First-principles data

Within PBEsol, rock-salt BaS (Fm-3m) (at 0.5 GPa) is found to have a static dielectric constant of 14. Measurements on BaS (Fm-3m) at ambient pressure find a static permittivity of 11.3.
Within PBEsol, SnSiO4 (C2221, no. 20) is found to have a static dielectric constant of 5.
Within PBEsol+U, MnV2O4 (I41/a, no. 88) is found to have a static dielectric constant of 13.
Within PBEsol, AlBN2 (P3m1, no. 156) (external pressure of 8 GPa) is found to have a static dielectric constant of 10.
BaTeO3 (barium tellurite) (R3m, no. 160) was studied in r²SCAN, where its static dielectric constant equals 19. As measured, BaTeO3 (phase not stated) has a static permittivity of 10 (ceramic, microwave frequency).
BaC4O4 (barium squarate) (C2/m, no. 12) was studied in r²SCAN, where its static dielectric constant equals 7.
Within PBE, Cs2LiLuCl6 (Fm-3m) is found to have a static dielectric constant of 15.
Within PBE, MgZnO2 (Pmn21, no. 31) ((001) in-plane biaxial strain of -0.8%) is found to have a static dielectric constant of 8.
Zn4S3Se (P3m1, no. 156) was studied in PBEsol, where its static dielectric constant equals 9.
cotunnite-type barium hydride (uniaxially strained by -2.4% along [100]) was studied in PBEsol, where its static dielectric constant equals 11.
Within PBEsol, HfZrGe2O8 (I-4m2, no. 119) is found to have a static dielectric constant of 14.
Within PBEsol, HfSiC2 (P3m1, no. 156) is found to have a static dielectric constant of 18.
CaZnSe2 (P3m1, no. 156) was studied in PBEsol, where its static dielectric constant equals 9.
NaMgBO3 (C2/c, no. 15) was studied in PBEsol, where its static dielectric constant equals 8.
TlAgSe (Pnma, no. 62) was studied in r2SCAN+rVV10, where its static dielectric constant equals 39.
Within r²SCAN, Sc8InGaAl2N12 (P-1, no. 2) ((001) in-plane biaxial strain of -4.5%) (remark: doubtful) is found to have a static dielectric constant of 35.